Within r2SCAN+rVV10, W2SiO6 in C2/m is found to have a volume of the conventional unit cell (Z = 16) of 1830 Å³ and a volume per atom of 12.71 Å³.

CsPO2NH in R-3 was studied in r2SCAN, where its unit cell volume (hexagonal axes, 108 atoms) equals 1734 Å³.

Within r2SCAN, MnZn4Se5 in R3m is found to have a unit cell volume (hexagonal axes) of 698.8 Å³, a number of atoms in the cell of 30 and a volume per atom of 23.29 Å³.

Within SCAN, TiTaAl6 in Cmmm is found to have a volume of the conventional unit cell (Z = 2) of 248.8 Å³.

Bi3In3Cu in Fmm2 was studied in r2SCAN, where its unit-cell volume (Z = 4) equals 737.9 Å³.

Within LDA, PdAl2Si2 in P-3m1 is found to have a cell volume (Z = 1) of 83.14 Å³.

Al2Ag2Y in I4/mmm was studied in GAM (remark: doubtful: it relaxed to a cell whose proportions differ from the given one's by over 8%), where its unit cell volume (Z = 2) equals 202.6 Å³.

Within r2SCAN+rVV10, zinc blende GaAs is found to have a unit cell volume of 180.0 Å³ and a number of formula units Z of 4.

Within MACE-MPA-0 (machine-learned potential), NbTiN2 in P4/mmm is found to have a unit-cell volume of 41.12 Å³ and a number of atoms in the cell of 4.

Within MS1, NaAu3HfTe4 in P-43m is found to have a unit cell volume (9 atoms) of 271.1 Å³.

CsRaBiTeO6 in R-3m was studied in PBEsol, where its unit-cell volume (hexagonal axes) equals 955.2 Å³ and its number of formula units Z equals 6.

LuCsSe2 in P63/mmc was studied in PBE, where its unit cell volume (8 atoms) equals 253.9 Å³.

Zr2Se in P-3m1 was studied in HSE06, where its unit cell volume equals 64.96 Å³ and its number of formula units Z equals 1.

Within r2SCAN+rVV10, IrRhSe3 in P21/c is found to have a unit cell volume (Z = 4) of 363.8 Å³ and a volume per atom of 18.19 Å³.

Within PBEsol, Pt2CoSi6 in Immm is found to have a unit cell volume (Z = 2) of 264.0 Å³.

chalcopyrite ZnSiP2 was studied in N12, where its volume of the conventional unit cell equals 294.2 Å³, its number of formula units Z equals 4 and its volume per atom equals 18.39 Å³.

Rb4LiPa3Te8 in R-3m was studied in r2SCAN+rVV10, where its cell volume (hexagonal axes, Z = 3) equals 1791 Å³ and its volume per atom equals 37.31 Å³.

Ni4ScCa in F-43m was studied in r2SCAN, where its volume of the unit cell equals 339.1 Å³ and its number of formula units Z equals 4.

Within r2SCAN+rVV10, Ta5Cu in P4/mmm is found to have a conventional cell volume of 100.9 Å³ and a number of atoms in the cell of 6.

Mo4ThNa4O16 in I41/a was studied in r2SCAN, where its volume of the conventional unit cell (Z = 4) equals 1544 Å³.

Within r2SCAN+rVV10, ZnSi3P4 in P2/m is found to have a volume of the unit cell of 333.1 Å³ and a number of formula units Z of 2.

MgCd2Se2Te in Cmc21 was studied in r2SCAN, where its unit cell volume equals 718.5 Å³, its number of atoms in the cell equals 24 and its volume per atom equals 29.94 Å³.

YOBr in P4/nmm was studied in r2SCAN, where its unit cell volume (6 atoms) equals 126.0 Å³ and its volume per atom equals 21.01 Å³.

Pb2SbI in R-3m was studied in r2SCANh, where its unit-cell volume (hexagonal axes, 12 atoms) equals 436.3 Å³ and its volume per atom equals 36.36 Å³.

Within vdW-DF3-opt2, double half-Heusler InNi2Ti2Sb is found to have a unit-cell volume of 410.4 Å³ and a number of atoms in the cell of 24.

Within MS2, TiTa3C4 in Pm-3m is found to have a conventional cell volume (8 atoms) of 86.37 Å³.

ScHf3Ge4Sb4 in Pmm2 was studied in r2SCAN, where its volume of the unit cell equals 250.0 Å³, its number of formula units Z equals 1 and its volume per atom equals 20.84 Å³.

Within LDA, PbSrSe2 in P4/mmm is found to have a cell volume V of 112.6 Å³ and a number of atoms in the cell of 4.

Within rMS-RPBEl, CrHfPt6 in P4/mmm is found to have a cell volume V of 121.8 Å³ and a number of formula units Z of 1.

Ta3W in Cmmm was studied in r2SCAN, where its volume of the conventional unit cell equals 139.4 Å³, its number of atoms in the cell equals 8 and its volume per atom equals 17.42 Å³.

Within LDA, CaF2 in Fm-3m is found to have a unit cell volume of 150.6 Å³ and a number of formula units Z of 4.

ZrCoNiSi2 in I-4m2 was studied in PET-OMat-S (machine-learned potential), where its volume of the conventional unit cell (Z = 2) equals 136.5 Å³.